## Li2CoMn3O8 (space group R-3m)
r2SCAN+U results
V/N: 9.9 Å³ per atom

## amorphous Si10As5Te50S35
r2SCAN+rVV10 results
remark: a learned potential made the glass; the alloy has partly unmixed
specific mass: 4.24 g/cm³